{"formula": "lanthanum tin bismuth telluride (La4SnBiTe2)", "sg": "P2/m", "xc": "r2SCAN+rVV10", "density of states at the Fermi level with spin-orbit coupling [per eV per atom]": 0.31}
{"formula": "Pt12ZnSb3", "sg": "P4/mmm", "xc": "r²SCAN", "density of states at the Fermi level with spin-orbit coupling [per eV per atom]": 0.31}
{"formula": "tantalum vanadium phosphide (Ta2V3P2)", "sg": "C2/m", "xc": "r²SCAN", "density of states at the Fermi level with spin-orbit coupling [per eV per atom]": 0.75, "atomization energy per atom with SOC [eV per atom]": 5.86}
{"formula": "V2PdPt9 intermetallic", "sg": "P4/mmm", "xc": "r²SCAN", "density of states at the Fermi level with spin-orbit coupling [per eV per atom]": 0.96}
{"formula": "barium calcium platinum boride (BaCaPt8B2)", "sg": "P6/mmm", "xc": "r²SCAN", "density of states at the Fermi level with spin-orbit coupling [per eV per atom]": 0.43}
{"formula": "CaLaIrGa", "sg": "Amm2", "xc": "r²SCAN", "density of states at the Fermi level with spin-orbit coupling [per eV per atom]": 0.63}
{"formula": "TaMn2Pd9 intermetallic", "sg": "P4/mmm", "xc": "r²SCAN", "density of states at the Fermi level with spin-orbit coupling [per eV per atom]": 0.51}
{"formula": "hafnium cobalt boride (HfCo4B)", "sg": "P6/mmm", "xc": "r²SCAN", "density of states at the Fermi level with spin-orbit coupling [per eV per atom]": 0.98, "atomization energy per atom with SOC [eV per atom]": 5.35}
{"formula": "Sr4AgAu3", "sg": "Pmm2", "xc": "r²SCAN", "density of states at the Fermi level with spin-orbit coupling [per eV per atom]": 0.63}
{"formula": "Zr3PtN", "sg": "Cmcm", "xc": "r²SCAN", "density of states at the Fermi level with spin-orbit coupling [per eV per atom]": 0.48, "atomization energy per atom with SOC [eV per atom]": 6.70}
{"formula": "ThCu2In intermetallic", "sg": "P63/mmc", "xc": "r²SCAN", "density of states at the Fermi level with spin-orbit coupling [per eV per atom]": 0.56}
{"formula": "LaAu5In intermetallic", "sg": "P4/nmm", "xc": "r²SCAN", "density of states at the Fermi level with spin-orbit coupling [per eV per atom]": 0.45}
{"formula": "tungsten manganese boride (WMnB)", "sg": "C2/m", "xc": "r²SCAN", "density of states at the Fermi level with spin-orbit coupling [per eV per atom]": 0.31, "atomization energy per atom with SOC [eV per atom]": 5.90}
{"formula": "Pt2In2Ga intermetallic", "sg": "Immm", "xc": "r²SCAN", "density of states at the Fermi level with spin-orbit coupling [per eV per atom]": 0.27}
{"formula": "Hf3Mo2Au intermetallic", "sg": "P4/mmm", "xc": "r²SCAN", "density of states at the Fermi level with spin-orbit coupling [per eV per atom]": 0.86}
{"formula": "Sb1 Si2 Zr5", "sg": "I4/mcm", "xc": "r²SCAN", "density of states at the Fermi level with spin-orbit coupling [per eV per atom]": 0.82}
{"formula": "RhAuIn2 intermetallic", "sg": "P4/mmm", "xc": "r²SCAN", "density of states at the Fermi level with spin-orbit coupling [per eV per atom]": 0.47}
{"formula": "UZrRh6 intermetallic", "sg": "P4/mmm", "xc": "r²SCAN", "density of states at the Fermi level with spin-orbit coupling [per eV per atom]": 0.67}
{"formula": "MgHf2Zn2 intermetallic", "sg": "P4/mbm", "xc": "r²SCAN", "density of states at the Fermi level with spin-orbit coupling [per eV per atom]": 0.69, "atomization energy per atom with SOC [eV per atom]": 3.48}
{"formula": "barium bismuth antimonide (Ba2BiSb2)", "sg": "Immm", "xc": "r2SCAN+rVV10", "density of states at the Fermi level with spin-orbit coupling [per eV per atom]": 0.40}
{"formula": "calcium copper antimonide (Ca2Cu6Sb5)", "sg": "I4/mmm", "xc": "r²SCAN", "density of states at the Fermi level with spin-orbit coupling [per eV per atom]": 0.21}
{"formula": "Rh2Pt intermetallic", "sg": "Immm", "xc": "r²SCAN", "density of states at the Fermi level with spin-orbit coupling [per eV per atom]": 1.54, "atomization energy per atom with SOC [eV per atom]": 5.25}
{"formula": "Bi2 La6 Sb3 Se1", "sg": "C2/m", "xc": "r2SCAN+rVV10", "density of states at the Fermi level with spin-orbit coupling [per eV per atom]": 0.24}
{"formula": "Hf4Zn2In5 intermetallic", "sg": "P2/m", "xc": "r²SCAN", "density of states at the Fermi level with spin-orbit coupling [per eV per atom]": 0.26}
{"formula": "VNiPt3 intermetallic", "sg": "C2/c", "xc": "r²SCAN", "density of states at the Fermi level with spin-orbit coupling [per eV per atom]": 1.04, "atomization energy per atom with SOC [eV per atom]": 5.31}
{"formula": "Co2Ta11Se8", "sg": "Pnnm", "xc": "r²SCAN", "density of states at the Fermi level with spin-orbit coupling [per eV per atom]": 0.44}
{"formula": "TaZn5 intermetallic", "sg": "Cmmm", "xc": "r²SCAN", "density of states at the Fermi level with spin-orbit coupling [per eV per atom]": 0.30, "atomization energy per atom with SOC [eV per atom]": 2.50}
{"formula": "plutonium germanide (PuGe2)", "sg": "I41/amd", "xc": "r²SCAN", "density of states at the Fermi level with spin-orbit coupling [per eV per atom]": 0.87}
{"formula": "TaCrPt14 intermetallic", "sg": "P4/mmm", "xc": "r²SCAN", "density of states at the Fermi level with spin-orbit coupling [per eV per atom]": 0.96, "atomization energy per atom with SOC [eV per atom]": 5.49}
{"formula": "ZrPt", "sg": "Pnma", "xc": "r²SCAN", "density of states at the Fermi level with spin-orbit coupling [per eV per atom]": 0.59, "atomization energy per atom with SOC [eV per atom]": 6.55}
{"formula": "calcium gold silicide (CaAuSi)", "sg": "Pnma", "xc": "r²SCAN", "density of states at the Fermi level with spin-orbit coupling [per eV per atom]": 0.39}
{"formula": "TiV2W intermetallic", "sg": "P4/mmm", "xc": "r²SCAN", "density of states at the Fermi level with spin-orbit coupling [per eV per atom]": 0.87, "atomization energy per atom with SOC [eV per atom]": 5.38}